DFT results

spinel ZnSc2S4 by r2SCAN+rVV10 → E_coh 5.06 eV atom⁻¹
MgPt7Sn2P2 (I4/mmm) by r2SCAN meta-GGA → cell volume per atom 18.3 Å3/atom
B2 C2 Mg1 (#64), point defect Be_B by the study of a defect (r2SCAN, against HSE06's band edges, with one trapped carrier's self-interaction removed) → defect formation energy (DFE) with EF at the center of the band gap, under defect-favoring growth conditions 2.26 eV
S1 Te2 Zn3(22-1) slab (#9) by r2SCAN+rVV10 → surface energy γ 0.61 J/m²
Ba1 O7 Si2 Zr1 (#14), T = 600 K by r2SCAN meta-GGA → median phonon MFP for thermal transport 25 nm, median vg (heat carriers) 2.8 km/s, median τ of heat-carrying phonons 6.5 ps
sodium tetrafluoroaurate(III) (#140) by HSE06 hybrid DFT → computed band gap 4.24 eV
FeNiSn4 (P4/mcc) by r2SCAN+SOC → total spin magnetisation (μ₀M_spin) 0.22 T
Na4GaBr5 (C2/m) by r2SCAN+rVV10 → me* 1.00 mₑ
Al2.5Rh1.5C3 (#166), random mixed crystal by r2SCAN meta-GGA (remark: The cell didn't keep the structure that is given, since its atoms moved up to 0.9 Å from their sites, so its values are those of a distorted form) → mean bond length dav(Al–C) 2.04 angstrom, mean bond length dav(Rh–C) 2.15 angstrom
Na6 S4 Zn1 (#186) by r2SCAN meta-GGA (remark: signs depend on the cell's orientation) → r33 -3.05 pm/V, r13 0.90 pm/V, r51 0.58 pm/V
F6 In1 Ti1 Zn1 (#15) by r2SCAN+U → site-resolved magnetic moment (Ti) 0.73 Bohr magnetons
Bi1 O9 Sm1 W2 (#62), structure relaxed at the r²SCAN level by HSE06 hybrid DFT (remark: 4f levels left out) → computed minimum direct band gap 4.52 eV
Ag2 Ga8 Zn3 (#65) by r2SCAN meta-GGA → reflectance at a wavelength of 450 nm 79 %, reflectance at a wavelength of 550 nm 80 %, reflectance at a wavelength of 633 nm 82 %, reflectance at a wavelength of 650 nm 82 %
FePtCu (Imm2) by r2SCAN meta-GGA → shear elastic modulus 75.0 GPa, elastic modulus (E) 200 GPa, Poisson's ratio (μ) 0.33, theoretical density 13.2 g/cc, hydrostatic bulk modulus 198 GPa, A^U 0.98
Ru1 Ti5 Zn4 (#123) by r2SCAN meta-GGA → magnetization M 0.00 Bohr magnetons per atom
P1 Se2 Sn3 (#139) by r2SCAN+rVV10 → CIELAB lightness 85, CIE 1976 a* coordinate -2, b* (CIELAB color) 1, CIELAB chroma C* 3
Ac1 Ce3 La4 N8 (#166) by r2SCAN meta-GGA → N 2p partial density of states at the Fermi level per eV per N atom 0.036
Y2RhAs2 (P63/mmc), (10-14) surface by r2SCAN meta-GGA → vacuum work function 3.52 eV
Al5 La2 Ni4 (#69) by r2SCAN meta-GGA (remark: metallic, and in good metals electrons carry most of the heat) → K/G 1.91, longitudinal sound velocity 5.52 km/s, transverse sound velocity 3.06 km/s, Debye velocity 3.41 km/s, Debye temperature 391 K, minimum lattice thermal conductivity 0.96 W/mK
Be2 Hg5 Te7 (#8), neutral point defect V_Hg (site 4 of 5), 42-atom simulation cell by B1WC (remark: doubtful) → net spin magnetisation per cell 0.000 Bohr magnetons
ordered In0.25Ga0.75N (#156) by r2SCAN meta-GGA → in-plane (ab) hole effective mass 1.1 mₑ, hole effective mass along [001] 31 mₑ
amorphous Si25Te50S25 by r2SCAN+rVV10 (remark: a learned potential made the glass) → mass per unit volume 3.90 g/cc
Ga1 Ni2 Pt1 (#123) by r2SCAN meta-GGA → ε2^inter(0.5 eV) 31, ε2^inter(0.75 eV) 60, ε2^inter(1 eV) 52, ε2^inter(1.25 eV) 46, ε2^inter(1.5 eV) 43, ε2^inter(2 eV) 30
Mg4 O5 V1 (#12) by r2SCAN+U+rVV10 → magnetization M 0.00 Bohr magnetons per atom